Simulation summary

DD-RSH-CAM run on Mg3(BO3)2 [Pnnm], O vacancy, site 8h at 0.2 0.7 0.36 finished: transition level (2+/0) above Ev = 5.68 eV, transition level (2+/0) below Ec = 4.02 eV, acceptor ionization energy (0/−) = 8.13 eV, acceptor level (0/−) below Ec = 1.57 eV, double acceptor level (−/2−) above Ev = 8.21 eV, double acceptor level (−/2−) below Ec = 1.49 eV